## (021) ZrGeSi surface (Cmcm)
DFT (r2SCAN) results
γ_surf: 1.23 J/m²

## Sc2(CO3)3 (I213), holes
r2SCAN + spin-orbit coupling results
remark: The holes are so heavy that they may hop rather than move in bands, which the calculation assumes
thermoelectric power at 900 K and a carrier density of 1e+18 cm⁻³: 875 uV/K
thermoelectric power at 900 K and a carrier density of 1e+19 cm⁻³: 676 uV/K
thermoelectric power at 900 K and a carrier density of 1e+20 cm⁻³: 478 uV/K
thermoelectric power at 900 K and a carrier density of 1e+21 cm⁻³: 278 uV/K

## ZrNbPd12Sb2 (I4/mmm)
PET-MAD-S 1.6 (machine-learned potential) results
heat of formation: -0.50 eV atom⁻¹

## PdHgRbCl5 (C2/c)
r2SCAN+rVV10 results
average Rb Bader charge: 0.87 e
average Hg Bader charge: 0.85 e
average Pd Bader charge: 0.75 e
average Cl Bader charge: -0.49 e